DFT results

1. TaAs (Fdd2): DFT (PBEsol) volume per atom 17 A^3/atom